r²SCAN+rVV10 run on GeSb4Te7 glass (remark: a learned potential made the glass; this method failed its lab check; its conductivities tend to be low) finished: 100 K thermal conductivity by the Allen-Feldman (AF) method = 0.144 W/m·K, 150 K thermal conductivity by the Allen-Feldman (AF) method = 0.150 W/m·K, 200 K thermal conductivity by the Allen-Feldman (AF) method = 0.152 W/m·K, 250 K thermal conductivity by the Allen-Feldman (AF) method = 0.153 W/m·K, 400 K thermal conductivity by the Allen-Feldman (AF) method = 0.154 W/m·K, 500 K thermal conductivity by the Allen-Feldman (AF) method = 0.155 W/m·K